| compound | space group | case | theory | mean atomic volume [Å³ per atom] |
|---|---|---|---|---|
| cubic CoMn2Te4 | Fd-3m, no. 227 | - | r2SCAN | 25.9 |
| triclinic Sn3Ge3Cl16 | P1, no. 1 | - | rVV10 | 26.0 |
| NaTlNpF6 | P-31c | - | r2SCAN | 20.0 |
| Hf4Ti3Nb | Pmm2 | - | r2SCAN | 19.9 |
| monoclinic LaSAt | C2/m, no. 12 | - | PET-MAD-S 1.6+D3(BJ) (machine-learned potential) | 36.4 |
| tetragonal CaInBi2 | P4/mmm, no. 123 | - | r2SCAN+rVV10 | 28.9 |
| InGaPBi | P3m1 | - | AM05 | 28.9 |
| Ag0.125Cu0.875AlTe2 | I-42d, no. 122 | random substitutional alloy | r2SCAN+rVV10 | 27.4 |